Computed values

Compound; Space group; Theory; Result
LaCuBr4; C2/c; r2SCAN + SOC; "spin-orbit-induced spin splitting in the valence band 0.00 meV; valence-band spin-splitting constant 0.00 eV Å; conduction-electron spin splitting 0.00 meV; spin-splitting strength α in the conduction band 0.00 eV Å"
C13H14N2O2S; P21; r2SCAN + SOC; "spin-orbit-induced spin splitting in the valence band 0.00 meV; conduction-electron spin splitting 0.00 meV"
KPt2Te3; R-3m; r2SCAN + SOC; "spin-orbit-induced spin splitting in the valence band 0.00 meV; valence-band spin-splitting constant 0.00 eV Å; conduction-electron spin splitting 0.00 meV; spin-splitting strength α in the conduction band 0.00 eV Å"
Li5GaS4; P21/m; r2SCAN + SOC; "spin-orbit-induced spin splitting in the valence band 0.00 meV; valence-band spin-splitting constant 0.00 eV Å; conduction-electron spin splitting 0.00 meV; spin-splitting strength α in the conduction band 0.00 eV Å"